DFT results

Crystal, Symmetry, System, Theory, Remark, Result
MgGeN2, Cm, "V_Ge defect, 2a position with (x, y, z) = (0.75, 0, 0.27)", r2SCAN with HSE06 band edges, further charges may be stable, (2-/-) thermodynamic transition level above the valence band edge 2.16 eV; (2-/-) thermodynamic transition level below the conduction band edge 0.60 eV; (3-/2-) thermodynamic transition level above the valence band edge 2.31 eV; (3-/2-) thermodynamic transition level below the conduction band edge 0.45 eV
TeSe2, R-3m, F_Se defect, HSE06, -, (0/+) thermodynamic transition level above the valence band edge 0.41 eV; (0/+) thermodynamic transition level below the conduction band edge 0.00 eV
ferroelectric orthorhombic ZrO2, -, Ag_Zr defect, r2SCAN with HSE06 band edges, -, (2-/-) thermodynamic transition level above the valence band edge 2.01 eV; (2-/-) thermodynamic transition level below the conduction band edge 3.48 eV; (3-/2-) thermodynamic transition level above the valence band edge 2.90 eV; (3-/2-) thermodynamic transition level below the conduction band edge 2.59 eV
AgInS2, Pna21, V_In defect, HSE06, further charges may be stable, (+/3+) thermodynamic transition level above the valence band edge 0.37 eV; (+/3+) thermodynamic transition level below the conduction band edge 1.23 eV; (-/+) thermodynamic transition level above the valence band edge 0.70 eV; (-/+) thermodynamic transition level below the conduction band edge 0.90 eV; (3-/-) thermodynamic transition level above the valence band edge 1.59 eV; (3-/-) thermodynamic transition level below the conduction band edge 0.01 eV
Cs2SO4, Pnma, "Na_Cs defect, on the 4c site with fractional coordinates (0.01, 0.25, 0.2)", r2SCAN with HSE06 band edges, -, (0/+) thermodynamic transition level above the valence band edge 1.14 eV; (0/+) thermodynamic transition level below the conduction band edge 5.88 eV; (-/0) thermodynamic transition level above the valence band edge 6.63 eV; (-/0) thermodynamic transition level below the conduction band edge 0.38 eV
monoclinic GaTe, C2/m, "Br_Te defect, site multiplicity 4, Wyckoff letter i, coordinates 0.04, 0, 0.33", HSE06, -, (-/+) thermodynamic transition level above the valence band edge 1.17 eV; (-/+) thermodynamic transition level below the conduction band edge 0.51 eV
Ag2InGaO4, P-3m1, "V_O defect, Wyckoff position 2d (1/3, 2/3, 0.42)", HSE06, further charges may be stable, (+/2+) thermodynamic transition level above the valence band edge 0.84 eV; (+/2+) thermodynamic transition level below the conduction band edge 0.91 eV; (0/+) thermodynamic transition level above the valence band edge 1.34 eV; (0/+) thermodynamic transition level below the conduction band edge 0.41 eV
scheelite-type CaMoO4, I41/a, C on O's site, HSE06, further charges may be stable, (0/+) thermodynamic transition level above the valence band edge 3.22 eV; (0/+) thermodynamic transition level below the conduction band edge 1.85 eV; (2-/0) thermodynamic transition level above the valence band edge 3.80 eV; (2-/0) thermodynamic transition level below the conduction band edge 1.26 eV
SiSeS, P21/c, Al_Si defect, HSE06, -, (0/+) thermodynamic transition level above the valence band edge 0.55 eV; (0/+) thermodynamic transition level below the conduction band edge 3.15 eV; (-/0) thermodynamic transition level above the valence band edge 0.80 eV; (-/0) thermodynamic transition level below the conduction band edge 2.90 eV
AlF3, Cmcm, "Ti on Al's site, site 8d at 0.25 0.25 0", r2SCAN with HSE06 band edges, -, (0/+) thermodynamic transition level above the valence band edge 5.22 eV; (0/+) thermodynamic transition level below the conduction band edge 5.03 eV; (-/0) thermodynamic transition level above the valence band edge 8.76 eV; (-/0) thermodynamic transition level below the conduction band edge 1.50 eV
amorphous LaAlO3, -, "electrons trapped by the film itself, mean over sites", r2SCAN, the same calculation in HSE06 failed its lab check; a learned potential made the glass, (-/0) thermodynamic transition level above the valence band edge 3.98 eV; (2-/-) thermodynamic transition level above the valence band edge 4.35 eV; (2-/0) thermodynamic transition level above the valence band edge 4.16 eV
cristobalite-like GeSe2, I-42d, Br on Se's site, r2SCAN+rVV10 with HSE06 band edges, further charges may be stable, (-/+) thermodynamic transition level above the valence band edge 1.33 eV; (-/+) thermodynamic transition level below the conduction band edge 1.04 eV
gamma-TaON, -, "N_O defect, site multiplicity 4, Wyckoff letter i, coordinates 0.36, 0, 0.79", DD-RSH-CAM, -, (2+/3+) thermodynamic transition level above the valence band edge 0.74 eV; (2+/3+) thermodynamic transition level below the conduction band edge 3.12 eV
Ag2CdO4, I41/a, V_Ag defect, r2SCAN with HSE06 band edges, -, (-/0) thermodynamic transition level above the valence band edge 1.64 eV; (-/0) thermodynamic transition level below the conduction band edge 0.51 eV
spinel Y2MgSe4, -, Li_Mg defect, HSE06, further charges may be stable, (-/0) thermodynamic transition level above the valence band edge 0.09 eV; (-/0) thermodynamic transition level below the conduction band edge 2.07 eV
BaGeTeO6, P312, Al on Ge's site, DD-RSH-CAM, further charges may be stable, (-/0) thermodynamic transition level above the valence band edge 2.79 eV; (-/0) thermodynamic transition level below the conduction band edge 4.26 eV
HgCd2S3, Cc, "S vacancy, site 4a at 0.37 0.42 0.12", DD-RSH-CAM, further charges may be stable, (0/2+) thermodynamic transition level above the valence band edge 1.36 eV; (0/2+) thermodynamic transition level below the conduction band edge 0.57 eV
Mg2CdSeS2, Cmc21, Pm_Cd defect, r2SCAN+rVV10 with HSE06 band edges, further charges may be stable; 4f levels left out, (-/+) thermodynamic transition level above the valence band edge 3.28 eV; (-/+) thermodynamic transition level below the conduction band edge 0.16 eV
AlV3O9, C2/c, H_i defect, HSE06, -, (0/+) thermodynamic transition level above the valence band edge 2.48 eV; (0/+) thermodynamic transition level below the conduction band edge 1.41 eV
SbAsTeSe2, R3m, V_Sb defect, DD-RSH-CAM, -, (-/0) thermodynamic transition level above the valence band edge 0.00 eV; (-/0) thermodynamic transition level below the conduction band edge 0.33 eV; (2-/-) thermodynamic transition level above the valence band edge 0.00 eV; (2-/-) thermodynamic transition level below the conduction band edge 0.33 eV; (3-/2-) thermodynamic transition level above the valence band edge 0.00 eV; (3-/2-) thermodynamic transition level below the conduction band edge 0.33 eV
wurtzite-stannite Cu2CdSiSe4, -, Cd_Cu defect, HSE06, further charges may be stable, (0/+) thermodynamic transition level above the valence band edge 1.55 eV; (0/+) thermodynamic transition level below the conduction band edge 0.02 eV
SrHfO3, Pnma, Co_Hf defect, r2SCAN with HSE06 band edges, -, (-/0) thermodynamic transition level above the valence band edge 1.80 eV; (-/0) thermodynamic transition level below the conduction band edge 4.05 eV; (2-/-) thermodynamic transition level above the valence band edge 2.96 eV; (2-/-) thermodynamic transition level below the conduction band edge 2.90 eV; (3-/2-) thermodynamic transition level above the valence band edge 5.22 eV; (3-/2-) thermodynamic transition level below the conduction band edge 0.63 eV
stannite-type Cu2HgSiTe4, -, Cu_Si defect, HSE06, further charges may be stable, (2-/-) thermodynamic transition level above the valence band edge 0.52 eV
AgC3N2H6S, P-1, "V_H defect, site multiplicity 2, Wyckoff letter i, coordinates 0.4, 0.34, 0.5", DD-RSH-CAM, further charges may be stable, (0/+) thermodynamic transition level above the valence band edge 3.05 eV; (0/+) thermodynamic transition level below the conduction band edge 3.14 eV; (-/0) thermodynamic transition level above the valence band edge 5.26 eV; (-/0) thermodynamic transition level below the conduction band edge 0.93 eV
high-temperature LaBO3, -, Be_B defect, r2SCAN with HSE06 band edges, -, (-/0) thermodynamic transition level above the valence band edge 1.02 eV; (-/0) thermodynamic transition level below the conduction band edge 5.23 eV
Hg2GeO4, Fddd, Li_Hg defect, HSE06, -, (0/+) thermodynamic transition level above the valence band edge 0.59 eV; (0/+) thermodynamic transition level below the conduction band edge 1.70 eV; (-/0) thermodynamic transition level above the valence band edge 0.65 eV; (-/0) thermodynamic transition level below the conduction band edge 1.64 eV
Tl3SbS3, R3m, V_S defect, r2SCAN+rVV10 with HSE06 band edges, further charges may be stable, (+/2+) thermodynamic transition level above the valence band edge 0.73 eV; (+/2+) thermodynamic transition level below the conduction band edge 1.20 eV; (0/+) thermodynamic transition level above the valence band edge 1.01 eV; (0/+) thermodynamic transition level below the conduction band edge 0.93 eV
diamond (C), -, Ce_C defect, r2SCAN with HSE06 band edges, -, (+/2+) thermodynamic transition level above the valence band edge 0.80 eV; (+/2+) thermodynamic transition level below the conduction band edge 4.51 eV; (0/+) thermodynamic transition level above the valence band edge 1.57 eV; (0/+) thermodynamic transition level below the conduction band edge 3.73 eV; (-/0) thermodynamic transition level above the valence band edge 4.79 eV; (-/0) thermodynamic transition level below the conduction band edge 0.51 eV
BaAl(BO3)F2, P-62c, V_O defect, r2SCAN with HSE06 band edges, further charges may be stable, (0/2+) thermodynamic transition level above the valence band edge 3.91 eV; (0/2+) thermodynamic transition level below the conduction band edge 4.39 eV; (-/0) thermodynamic transition level above the valence band edge 7.50 eV; (-/0) thermodynamic transition level below the conduction band edge 0.80 eV
YWN3, C2/c, interstitial H, r2SCAN with HSE06 band edges, -, (0/+) thermodynamic transition level above the valence band edge 2.67 eV; (0/+) thermodynamic transition level below the conduction band edge 0.71 eV
BaIn2Se4, Fddd, "Sn_In defect, 32h site at (0.12, 0.26, 0.75)", HSE06, -, (0/+) thermodynamic transition level above the valence band edge 2.03 eV; (0/+) thermodynamic transition level below the conduction band edge 0.64 eV; (-/0) thermodynamic transition level above the valence band edge 2.14 eV; (-/0) thermodynamic transition level below the conduction band edge 0.53 eV
BaSrTi2O6, I4mm, "O vacancy, site 4b at 0 0.5 0.01", r2SCAN with HSE06 band edges, "further charges may be stable; By its imaginary polar vibration the perfect crystal would distort at 0 K, and these numbers are for the undistorted form", (+/2+) thermodynamic transition level above the valence band edge 3.33 eV; (+/2+) thermodynamic transition level below the conduction band edge 0.00 eV; (0/+) thermodynamic transition level above the valence band edge 3.34 eV; (0/+) thermodynamic transition level below the conduction band edge 0.00 eV